PBEsol with spin–orbit coupling run on IrO2 (space group P42/mnm) finished: (1/ρ)(dρ/dT) at 300 K = 0.55 % per K, electrical resistivity at 77 K = 0.69 μΩ-cm, electrical resistivity ρ at 300 K of a 8 nm wire oriented along the most favourable of the three axes = 24 μΩ-cm, current-weighted carrier mean free path ℓ (300 K) = 12 nm, Drude momentum relaxation time at 300 K = 35 fs, electronic heat conductivity λe at 300 K by the Wiedemann–Franz–Lorenz law = 59 W/(m K)
r²SCAN run on Y3Ru (space group No. 62) finished: (1/ρ)(dρ/dT) at 300 K = 0.35 % per K, electrical resistivity at 77 K = 27 μΩ-cm, electrical resistivity ρ at 300 K of a 8 nm wire oriented along the most favourable of the three axes = 150 μΩ-cm, current-weighted carrier mean free path ℓ (300 K) = 2.9 nm, Drude momentum relaxation time at 300 K = 11 fs, electronic heat conductivity λe at 300 K by the Wiedemann–Franz–Lorenz law = 5.5 W/(m K)
r²SCAN run on TiBe (space group No. 221) finished: (1/ρ)(dρ/dT) at 300 K = 0.41 % per K, electrical resistivity at 77 K = 2.4 μΩ-cm, electrical resistivity ρ at 300 K of a 8 nm wire oriented along the most favourable of the three axes = 58 μΩ-cm, current-weighted carrier mean free path ℓ (300 K) = 14 nm, Drude momentum relaxation time at 300 K = 36 fs, electronic heat conductivity λe at 300 K by the Wiedemann–Franz–Lorenz law = 33 W/(m K)